First-principles data

Formula	Space group	System	Functional	Remark	γ_surf [J/m²]
Mn2B5	P63/mmc	(21-30) face, no spin	PBEsol	-	3.49
MnCuGa	P63/mmc	(11-24) face	r2SCAN	-	1.39
BaAl3Si	I4mm	(110) face	PBEsol	-	0.88
Hg3ZnSe4	I-42m	(101) surface	r2SCAN+rVV10	-	0.41
Co3CuN	Pm-3m	(100) face	r2SCAN	-	2.02
Pt5InSi	P4/mmm	(100) surface, ending in half a plane of Pt2In over Pt3Si	r2SCAN	-	1.94
MgTiS2	P63/mmc	(10-11) surface	r2SCAN	-	1.07
ordered BaHf0.5Ti0.5O3	P4mm	(102) face	r2SCAN	-	1.31
KGa3SnP4	P3m1	(11-23) surface	r2SCAN+rVV10	may be polar	0.96
W2B (ditungsten boride)	I4/mcm	(001) face	PBEsol	-	3.37
Ti5Mn4Fe	P4/mmm	(101) face, 5.8 Å film	PBEsol	doubtful	2.75
KNdF4	Pnma	(111) face	r2SCAN	-	0.60
BOF	Pnma	(021) surface	r2SCAN	-	0.08
Bi3InTa4O16	P2	(011) surface	r2SCAN	-	0.91
Y4O4NF	P-3m1	(0001) surface	r2SCAN+rVV10	-	0.64
BeB2C2	Pmmn	(010) face, terminated by Be over B4C4	r2SCAN	-	1.02